According to PBE+D3(BJ), Mo3ReS8 in P-6m2 has a volume of the conventional unit cell (12 atoms) of 205.4 Å³. At the r²SCAN level, Sc3As2S in C2/m shows a cell volume V of 235.1 Å³ and a number of formula units Z of 2.